When Sr2MnPt7P3 (I-4m2) is calculated with r2SCAN, the field gradient Vzz (Sr) is 1.97 ×10²¹ V/m², the field gradient's asymmetry (Sr) is 0.33, the quadrupole coupling size (Sr) is 14.5 MHz, the highest NQR line (Sr) is 2.40 MHz, the field gradient Vzz (Mn) is -0.06 ×10²¹ V/m² and the field gradient's asymmetry (Mn) is 0.00.
We ran r2SCAN on tetragonal Ta2Ir2InSb (No. 122) and found that its field gradient Vzz (Ta) is 6.76 ×10²¹ V/m², its field gradient's asymmetry (Ta) is 0.96, its quadrupole coupling size (Ta) is 519 MHz, its highest NQR line (Ta) is 100 MHz, its field gradient Vzz (In) is -0.86 ×10²¹ V/m² and its field gradient's asymmetry (In) is 0.00.
We ran r2SCAN+U on rhombohedral Ba2FeWO6 (No. 166) and found that its field gradient Vzz (Fe) is -17.5 ×10²¹ V/m² and its field gradient's asymmetry (Fe) is 0.02.
When tetragonal Ca2AcSnN (No. 123) is calculated with r2SCAN+rVV10, the field gradient Vzz (Sn) is 4.80 ×10²¹ V/m², the field gradient's asymmetry (Sn) is 0.00, the field gradient Vzz (N) is -2.87 ×10²¹ V/m², the field gradient's asymmetry (N) is 0.00, the quadrupole coupling size (N) is 1.42 MHz and the highest NQR line (N) is 1.06 MHz.
When hexagonal Zr6ZnSn2 (No. 189) is calculated with r2SCAN, the field gradient Vzz (Zn) is -1.79 ×10²¹ V/m², the field gradient's asymmetry (Zn) is 0.00, the quadrupole coupling size (Zn) is 5.29 MHz, the highest NQR line (Zn) is 1.59 MHz, the field gradient Vzz (Sn) is 10.3 ×10²¹ V/m² and the field gradient's asymmetry (Sn) is 0.00.
We ran r2SCAN+U on orthorhombic Cs2Pu2F7 (No. 65) and found that its field gradient Vzz (Cs) is 13.1 ×10²¹ V/m², its field gradient's asymmetry (Cs) is 0.88, its quadrupole coupling size (Cs) is 1.09 MHz and its highest NQR line (Cs) is 0.214 MHz.
When ThCr2Si2-type SmCo2P2 is calculated with r2SCAN, the field gradient Vzz (Co) is -2.38 ×10²¹ V/m², the field gradient's asymmetry (Co) is 0.00, the quadrupole coupling size (Co) is 24.2 MHz, the highest NQR line (Co) is 5.19 MHz, the field gradient Vzz (P) is 6.21 ×10²¹ V/m² and the field gradient's asymmetry (P) is 0.00.
When triclinic Ag8GeTe6 (No. 1) is calculated with r2SCAN+rVV10, the field gradient Vzz (Ge) is -1.58 ×10²¹ V/m², the field gradient's asymmetry (Ge) is 0.50, the quadrupole coupling size (Ge) is 7.49 MHz and the highest NQR line (Ge) is 1.22 MHz.
We ran r2SCAN on orthorhombic SrCa2Au4 (No. 71) and found that its field gradient Vzz (Sr) is 2.57 ×10²¹ V/m², its field gradient's asymmetry (Sr) is 0.37, its quadrupole coupling size (Sr) is 19.0 MHz, its highest NQR line (Sr) is 3.13 MHz, its field gradient Vzz (Ca) is 0.58 ×10²¹ V/m² and its field gradient's asymmetry (Ca) is 0.68.
When rhombohedral silver gallium telluride (No. 160) is calculated with r2SCAN+rVV10, the field gradient Vzz (Ag) is 6.07 ×10²¹ V/m², the field gradient's asymmetry (Ag) is 0.00, the field gradient Vzz (Ga) is -6.48 ×10²¹ V/m², the field gradient's asymmetry (Ga) is 0.00, the quadrupole coupling size (Ga) is 26.8 MHz and the highest NQR line (Ga) is 13.4 MHz.
When trigonal NaCaBiBr6 (No. 163) is calculated with r2SCAN+rVV10, the field gradient Vzz (Na) is 0.031 ×10²¹ V/m², the field gradient's asymmetry (Na) is 0.00, the quadrupole coupling size (Na) is 0.078 MHz, the highest NQR line (Na) is 0.039 MHz, the field gradient Vzz (Ca) is 0.29 ×10²¹ V/m² and the field gradient's asymmetry (Ca) is 0.00.
When rhombohedral CaLaON (No. 160) is calculated with r2SCAN, the field gradient Vzz (Ca) is 0.57 ×10²¹ V/m², the field gradient's asymmetry (Ca) is 0.00, the quadrupole coupling size (Ca) is 0.559 MHz, the highest NQR line (Ca) is 0.120 MHz, the field gradient Vzz (La) is 3.36 ×10²¹ V/m² and the field gradient's asymmetry (La) is 0.00.
We ran r2SCAN on orthorhombic Ca3Mg2Al (No. 65) and found that its field gradient Vzz (Al) is 0.36 ×10²¹ V/m², its field gradient's asymmetry (Al) is 0.81, its quadrupole coupling size (Al) is 1.26 MHz and its highest NQR line (Al) is 0.344 MHz.
We ran r2SCAN+U on Sr2V3O8 (C2/m) and found that its field gradient Vzz (Sr) is -8.62 ×10²¹ V/m², its field gradient's asymmetry (Sr) is 0.25, its quadrupole coupling size (Sr) is 63.6 MHz and its highest NQR line (Sr) is 10.5 MHz.
When hexagonal Ta4Co3 (No. 191) is calculated with r2SCAN, the field gradient Vzz (Co) is -7.34 ×10²¹ V/m², the field gradient's asymmetry (Co) is 0.19, the quadrupole coupling size (Co) is 74.6 MHz and the highest NQR line (Co) is 15.9 MHz.
When rhombohedral BaPdCu2Ga4 (No. 166) is calculated with r2SCAN, the field gradient Vzz (Ba) is -5.68 ×10²¹ V/m², the field gradient's asymmetry (Ba) is 0.00, the quadrupole coupling size (Ba) is 32.4 MHz, the highest NQR line (Ba) is 16.2 MHz, the field gradient Vzz (Cu) is -0.23 ×10²¹ V/m² and the field gradient's asymmetry (Cu) is 0.00.
When tetragonal CaScTaIr2 (No. 119) is calculated with r2SCAN, the field gradient Vzz (Ca) is 1.15 ×10²¹ V/m², the field gradient's asymmetry (Ca) is 0.00, the quadrupole coupling size (Ca) is 1.14 MHz, the highest NQR line (Ca) is 0.244 MHz, the field gradient Vzz (Sc) is 3.89 ×10²¹ V/m² and the field gradient's asymmetry (Sc) is 0.00.
We ran r2SCAN+U on monoclinic NaGdCoWO6 (No. 4) and found that its field gradient Vzz (Na) is -0.70 ×10²¹ V/m², its field gradient's asymmetry (Na) is 0.60, its quadrupole coupling size (Na) is 1.77 MHz, its highest NQR line (Na) is 0.938 MHz, its field gradient Vzz (Gd) is -11.3 ×10²¹ V/m² and its field gradient's asymmetry (Gd) is 0.24.
When rhombohedral NaAcTe2 (No. 166) is calculated with r2SCAN+rVV10, the field gradient Vzz (Na) is 0.062 ×10²¹ V/m², the field gradient's asymmetry (Na) is 0.00, the quadrupole coupling size (Na) is 0.156 MHz, the highest NQR line (Na) is 0.078 MHz, the field gradient Vzz (Ac) is 3.47 ×10²¹ V/m² and the field gradient's asymmetry (Ac) is 0.00.
We ran r2SCAN on PaFeAsN (P4/nmm) and found that its field gradient Vzz (Fe) is 1.68 ×10²¹ V/m², its field gradient's asymmetry (Fe) is 0.00, its field gradient Vzz (As) is -0.17 ×10²¹ V/m², its field gradient's asymmetry (As) is 0.00, its quadrupole coupling size (As) is 1.31 MHz and its highest NQR line (As) is 0.655 MHz.
We ran r2SCAN on trigonal Ba3InSn2O9 (No. 164) and found that its field gradient Vzz (In) is -0.69 ×10²¹ V/m², its field gradient's asymmetry (In) is 0.00, its quadrupole coupling size (In) is 12.9 MHz, its highest NQR line (In) is 2.15 MHz, its field gradient Vzz (Sn) is 0.31 ×10²¹ V/m² and its field gradient's asymmetry (Sn) is 0.00.
When Ta2V3Rh (P63/mmc) is calculated with r2SCAN, the field gradient Vzz (Ta) is -1.99 ×10²¹ V/m², the field gradient's asymmetry (Ta) is 0.00, the quadrupole coupling size (Ta) is 153 MHz, the highest NQR line (Ta) is 32.8 MHz, the field gradient Vzz (V) is -2.81 ×10²¹ V/m² and the field gradient's asymmetry (V) is 0.21.
When ScNiSn (P-62m) is calculated with r2SCAN, the field gradient Vzz (Sc) is -1.29 ×10²¹ V/m², the field gradient's asymmetry (Sc) is 0.51, the quadrupole coupling size (Sc) is 6.84 MHz, the highest NQR line (Sc) is 1.43 MHz, the field gradient Vzz (Sn) is -9.48 ×10²¹ V/m² and the field gradient's asymmetry (Sn) is 0.94.
When tetragonal LiThNS (No. 129) is calculated with r2SCAN, the field gradient Vzz (S) is -1.22 ×10²¹ V/m², the field gradient's asymmetry (S) is 0.00, the quadrupole coupling size (S) is 2.04 MHz and the highest NQR line (S) is 1.02 MHz.
When Ti2Rh3Sn (P-3m1) is calculated with r2SCAN, the field gradient Vzz (Sn) is -4.62 ×10²¹ V/m² and the field gradient's asymmetry (Sn) is 0.00.
We ran r2SCAN+U on rhombohedral Cd4CrPaO8 (No. 160) and found that its field gradient Vzz (Cr) is -0.198 ×10²¹ V/m², its field gradient's asymmetry (Cr) is 0.00, its quadrupole coupling size (Cr) is 0.717 MHz and its highest NQR line (Cr) is 0.359 MHz.
We ran r2SCAN on monoclinic Cu2MgIn2S5 (No. 8) and found that its field gradient Vzz (Mg) is 0.78 ×10²¹ V/m², its field gradient's asymmetry (Mg) is 0.99, its quadrupole coupling size (Mg) is 3.77 MHz and its highest NQR line (Mg) is 1.00 MHz.
We ran r2SCAN+rVV10 on Na4Ac3SbS8 (R-3m) and found that its field gradient Vzz (Ac) is 15.2 ×10²¹ V/m², its field gradient's asymmetry (Ac) is 0.22, its field gradient Vzz (Sb) is -1.55 ×10²¹ V/m², its field gradient's asymmetry (Sb) is 0.00, its quadrupole coupling size (Sb) is 20.4 MHz and its highest NQR line (Sb) is 6.11 MHz.
We ran r2SCAN+rVV10 on CuSbAsTe (R-3m) and found that its field gradient Vzz (Cu) is 1.48 ×10²¹ V/m², its field gradient's asymmetry (Cu) is 0.00, its quadrupole coupling size (Cu) is 7.86 MHz, its highest NQR line (Cu) is 3.93 MHz, its field gradient Vzz (Sb) is -12.8 ×10²¹ V/m² and its field gradient's asymmetry (Sb) is 0.00.
We ran r2SCAN on monoclinic La3Al2Ge2 (No. 12) and found that its field gradient Vzz (Al) is 0.54 ×10²¹ V/m², its field gradient's asymmetry (Al) is 0.12, its quadrupole coupling size (Al) is 1.92 MHz, its highest NQR line (Al) is 0.573 MHz, its field gradient Vzz (Ge) is 4.38 ×10²¹ V/m² and its field gradient's asymmetry (Ge) is 0.29.
We ran r2SCAN on trigonal BiPdTeO6 (No. 163) and found that its field gradient Vzz (O) is -13.6 ×10²¹ V/m², its field gradient's asymmetry (O) is 0.28, its quadrupole coupling size (O) is 8.44 MHz and its highest NQR line (O) is 2.49 MHz.
We ran r2SCAN on tetragonal CaPd4Zn8 (No. 139) and found that its field gradient Vzz (Ca) is 1.86 ×10²¹ V/m², its field gradient's asymmetry (Ca) is 0.00, its quadrupole coupling size (Ca) is 1.84 MHz, its highest NQR line (Ca) is 0.394 MHz, its field gradient Vzz (Pd) is -7.35 ×10²¹ V/m² and its field gradient's asymmetry (Pd) is 0.06.